Y3Ir8Zn (R3m, no. 160) / r2SCAN / N_4d(EF) of Y in states/(eV·Y atom) 0.53 / N_5d(EF) of Ir in states/(eV·Ir atom) 1.04 / N_3d(EF) of Zn in states/(eV·Zn atom) 0.006
MoCoNi3 (Cm) / r2SCAN / N_4d(EF) of Mo in states/(eV·Mo atom) 0.64 / N_3d(EF) of Co in states/(eV·Co atom) 1.04 / N_3d(EF) of Ni in states/(eV·Ni atom) 0.73
La2InBi5 (Cmmm, no. 65) / r2SCAN+rVV10 / N_5d(EF) of La in states/(eV·La atom) 0.40 / N_4f(EF) of La in states/(eV·La atom) 0.18 / N_5s(EF) of In in states/(eV·In atom) 0.15 / N_5p(EF) of In in states/(eV·In atom) 0.39 / N_6s(EF) of Bi in states/(eV·Bi atom) 0.031 / N_6p(EF) of Bi in states/(eV·Bi atom) 0.45
Ca6Ge2NS (P21/c) / r2SCAN+rVV10 / N_3d(EF) of Ca in states/(eV·Ca atom) 0.25 / N_4s(EF) of Ge in states/(eV·Ge atom) 0.005 / N_4p(EF) of Ge in states/(eV·Ge atom) 1.58 / N_2p(EF) of N in states/(eV·N atom) 0.098 / N_3p(EF) of S in states/(eV·S atom) 0.082
CoRh3Zn2 (P4/mmm, no. 123) / r2SCAN / N_3d(EF) of Co in states/(eV·Co atom) 0.49 / N_4d(EF) of Rh in states/(eV·Rh atom) 0.60 / N_3d(EF) of Zn in states/(eV·Zn atom) 0.017
Sr5Sn3F (I4/mcm, no. 140) / r2SCAN / N_4d(EF) of Sr in states/(eV·Sr atom) 0.29 / N_5s(EF) of Sn in states/(eV·Sn atom) 0.002 / N_5p(EF) of Sn in states/(eV·Sn atom) 0.76 / N_2p(EF) of F in states/(eV·F atom) 0.007
Mg4NiAu2 (R-3m, no. 166) / r2SCAN / N_3d(EF) of Ni in states/(eV·Ni atom) 0.38 / N_5d(EF) of Au in states/(eV·Au atom) 0.031
MgRuSi (I4mm, no. 107) / r2SCAN / N_4d(EF) of Ru in states/(eV·Ru atom) 0.14 / N_3p(EF) of Si in states/(eV·Si atom) 0.064
Mg6In2Al (P-62m) / r2SCAN / N_5s(EF) of In in states/(eV·In atom) 0.088 / N_5p(EF) of In in states/(eV·In atom) 0.44 / N_3p(EF) of Al in states/(eV·Al atom) 0.35
Rh4Cu3 (I4/mmm, no. 139) / r2SCAN / N_4d(EF) of Rh in states/(eV·Rh atom) 1.56 / N_3d(EF) of Cu in states/(eV·Cu atom) 0.27
Sc4Ni2RhIn (R-3m, no. 166) / r2SCAN / N_3d(EF) of Sc in states/(eV·Sc atom) 0.27 / N_3d(EF) of Ni in states/(eV·Ni atom) 0.30 / N_4d(EF) of Rh in states/(eV·Rh atom) 0.15 / N_5s(EF) of In in states/(eV·In atom) 0.008 / N_5p(EF) of In in states/(eV·In atom) 0.32
La2NiCu3As4 (P-4m2, no. 115) / r2SCAN / N_5d(EF) of La in states/(eV·La atom) 0.19 / N_4f(EF) of La in states/(eV·La atom) 0.089 / N_3d(EF) of Ni in states/(eV·Ni atom) 0.52 / N_3d(EF) of Cu in states/(eV·Cu atom) 0.10 / N_4s(EF) of As in states/(eV·As atom) 0.025 / N_4p(EF) of As in states/(eV·As atom) 0.28